HSE gives Li<sub>3</sub>VO<sub>4</sub> (trilithium vanadate) in P2/c a unit cell volume of 134.2 Å³ and a number of atoms in the cell of 16.
N12 gives Co<sub>2</sub>Fe<sub>3</sub> in C2/m a unit cell volume of 109.7 Å³, a number of formula units Z of 2 and a volume per atom of 10.97 Å³.
r2SCAN+rVV10 gives Cs<sub>3</sub>Ir<sub>2</sub>Br<sub>9</sub> in P-3m1 a volume of the conventional unit cell (14 atoms) of 434.8 Å³.
r²SCAN gives LuNbO<sub>4</sub> (lutetium orthoniobate) in C2/m a unit cell volume of 356.9 Å³ and a number of atoms in the cell of 24.
PET-OMat-S+D3(BJ) (machine-learned potential) gives ZrHfO<sub>4</sub> in P2/c a conventional cell volume of 170.1 Å³ and a number of formula units Z of 2.
HSE predicts that PdAuAgIn in P4<sub>2</sub>/mmc has a unit cell volume (8 atoms) of 140.6 Å³ and a volume per atom of 17.57 Å³.
SCAN+rVV10 gives RuPdZn2 in Fm-3m a unit cell volume of 213.7 Å³, a number of formula units Z of 4 and a volume per atom of 13.36 Å³.
GGA-PBEsol gives Zr<sub>6</sub>SnBi<sub>2</sub> in P-62m a cell volume of 206.9 Å³ and a number of formula units Z of 1.